DFT results

[a learned potential, in random cells that it relaxed and DFT didn't] Ti4CN3 in R-3m, #166, pair: C N: E_ord (MLIP energies, cells relaxed with the MLIP and not DFT) = -6 meV atom⁻¹
[a learned potential, in random cells that it relaxed and DFT didn't] Ti3Zn2Ga in Cmmm, #65, pair: Ga Zn: E_ord (MLIP energies, cells relaxed with the MLIP and not DFT) = 4 meV atom⁻¹